We ran SevenNet-0 (machine-learned potential) on SSc<sub>4</sub> in Cmce and found that its conventional cell volume (Z = 4) is 454.8 Å³ and its volume per atom is 22.74 Å³.